{"formula": "RuCuAl3", "sg": "I4mm", "xc": "PET-OMat-S (machine-learned potential)", "unit cell volume [Å³]": 138.5, "number of atoms in the cell": 10, "volume per atom [Å³]": 13.85}
{"formula": "orthorhombic Sb2Se2S", "sg": "Pnma", "xc": "HSE06+D3", "unit cell volume (20 atoms) [Å³]": 501.0}
{"formula": "tetragonal Be2LiGaSe4", "sg": "I-42m", "xc": "r2SCAN", "unit cell volume (Z = 2) [Å³]": 317.0}
{"formula": "rhombohedral InB4N2As3", "sg": "R3m", "xc": "PBEsol", "unit cell volume (hexagonal axes, Z = 3) [Å³]": 367.4}
{"formula": "hexagonal NaMo3Te3", "sg": "P6_3/m", "xc": "r2SCAN+rVV10", "unit cell volume [Å³]": 340.9, "number of formula units Z": 2}
{"formula": "rhombohedral magnesium arsenide", "sg": "R-3c", "xc": "r2SCAN", "unit cell volume (hexagonal axes, Z = 6) [Å³]": 675.6}
{"formula": "rhombohedral InAl3BP5", "sg": "R3m", "xc": "GFN1-xTB (tight binding)", "unit cell volume (hexagonal axes) [Å³]": 616.1, "number of formula units Z": 3, "volume per atom [Å³]": 20.54}
{"formula": "VB4", "sg": "Immm", "xc": "PBE", "unit cell volume [Å³]": 78.70, "number of atoms in the cell": 10, "volume per atom [Å³]": 7.870}
{"formula": "monoclinic Ba2La2O2S3", "sg": "C2/m", "xc": "r2SCAN", "unit cell volume (18 atoms) [Å³]": 470.5, "volume per atom [Å³]": 26.14}
{"formula": "NaTi2Cl6", "sg": "C2/m", "xc": "r2SCAN+U", "unit cell volume (18 atoms) [Å³]": 431.3, "volume per atom [Å³]": 23.96}
{"formula": "monoclinic GaAlNP", "sg": "Pm", "xc": "PBEsol", "unit cell volume (Z = 2) [Å³]": 121.9}
{"formula": "trigonal SbGaN2", "sg": "P3m1", "xc": "SevenNet-0 (machine-learned potential)", "unit cell volume [Å³]": 68.38, "number of atoms in the cell": 4, "volume per atom [Å³]": 17.10}